ordered BeCd<sub>0.5</sub>Hg<sub>0.5</sub>Te<sub>2</sub> (I-4, no. 82) by PET-OMat-S+D3(BJ) (machine-learned potential) → lowest Γ-point phonon frequency excluding acoustic modes (imaginary reported as negative) 36.40 cm^-1, mean κ<sub>lat</sub> (T = 300 K) 3.092 W/(m·K), lattice thermal conductivity perpendicular to the c axis at 300 K 3.345 W/(m·K), lattice thermal conductivity in the c direction at 300 K 2.586 W/(m·K), κ<sub>l</sub>,avg (300 K, no isotope scattering) 3.137 W/(m·K)
CsIrSe2 (R-3m) by DFT-r2SCAN → lowest Γ-point phonon frequency excluding acoustic modes (imaginary reported as negative) 57.19 cm^-1, average electronic part of the relative permittivity 9.219, n<sub>∞</sub> (orientational average) 3.036
ZrSbSe (Immm) by DFT-r2SCAN → lowest Γ-point phonon frequency excluding acoustic modes (imaginary reported as negative) 76.08 cm^-1
tetragonal ErSi<sub>2</sub> by PET-OMat-S (machine-learned potential) (remark: doubtful: it relaxed to a cell whose proportions differ from the given one's by over 8%) → lowest Γ-point phonon frequency excluding acoustic modes (imaginary reported as negative) 73.96 cm^-1
Cd3 Ir2 (P-3m1, no. 164), on the lattice of Ir2In3 by BEEF-vdW → lowest Γ-point phonon frequency excluding acoustic modes (imaginary reported as negative) 74.35 cm^-1
Ba1 S3 Ti1 (R-3c, no. 167) by MACE-MPA-0 (machine-learned potential) → lowest Γ-point phonon frequency excluding acoustic modes (imaginary reported as negative) -154.9 cm^-1
ordered In<sub>0.5</sub>Al<sub>0.5</sub>P<sub>0.75</sub>As<sub>0.25</sub> (P-4m2, no. 115) by PBEsol+D3(BJ) → lowest Γ-point phonon frequency excluding acoustic modes (imaginary reported as negative) 45.87 cm^-1
Ni1 Pd7 (Fm-3m, no. 225) by DFT-HSE06 → lowest Γ-point phonon frequency excluding acoustic modes (imaginary reported as negative) 83.64 cm^-1
Ga3 Mg1 (Pm-3m, no. 221) by DFT-PBEsol → lowest Γ-point phonon frequency excluding acoustic modes (imaginary reported as negative) 94.53 cm^-1
KLi2Bi (R-3m) by PET-OMAD-S+D3(BJ) (machine-learned potential) → lowest Γ-point phonon frequency excluding acoustic modes (imaginary reported as negative) 84.25 cm^-1, mean κ<sub>lat</sub> (T = 300 K) 2.861 W/(m·K), lattice thermal conductivity perpendicular to the c axis at 300 K 3.687 W/(m·K), lattice thermal conductivity in the c direction at 300 K 1.208 W/(m·K), κ<sub>l</sub>,avg (300 K, no isotope scattering) 2.888 W/(m·K)
ordered Rb<sub>3</sub>AuI<sub>0.5</sub>Br<sub>1.5</sub> (C2, no. 5) by PET-MAD-S 1.6+D3(BJ) (machine-learned potential) → lowest Γ-point phonon frequency excluding acoustic modes (imaginary reported as negative) 31.72 cm^-1
ordered Mg<sub>0.5</sub>Zn<sub>0.5</sub>SnO<sub>3</sub> (R3, no. 146) by HISS → lowest Γ-point phonon frequency excluding acoustic modes (imaginary reported as negative) 131.9 cm^-1
PtIr2Cu (P4/mmm) by DFT-HSE06 → lowest Γ-point phonon frequency excluding acoustic modes (imaginary reported as negative) 94.24 cm^-1
ordered HfTiGe<sub>0.5</sub>Si<sub>0.5</sub> (P4mm, no. 99) by MACE-MPA-0 (machine-learned potential) → lowest Γ-point phonon frequency excluding acoustic modes (imaginary reported as negative) 89.49 cm^-1
c-BN, +2.4% uniaxial strain along [001] by DFT-PBEsol → lowest Γ-point phonon frequency excluding acoustic modes (imaginary reported as negative) 1019 cm^-1, mean κ<sub>lat</sub> (T = 300 K) 820.8 W/(m·K), lattice thermal conductivity perpendicular to the c axis at 300 K 824.4 W/(m·K), lattice thermal conductivity in the c direction at 300 K 813.8 W/(m·K), κ<sub>l</sub>,avg (300 K, no isotope scattering) 1738 W/(m·K) [experimental value: unstrained BN (cubic, F-43m): thermal conductivity 6 W/(cm K) (300 K), thermal conductivity 740 W/(m K) (296 K); unstrained BN (zincblende, F-43m): thermal conductivity 7.4 W/(cm K)]
ordered Na<sub>0.5</sub>K<sub>0.5</sub>Se<sub>0.5</sub>S<sub>0.5</sub> (P3m1, no. 156) by DFT-PBEsol → lowest Γ-point phonon frequency excluding acoustic modes (imaginary reported as negative) 37.96 cm^-1, average electronic part of the relative permittivity 4.806, n<sub>∞</sub> (orientational average) 2.192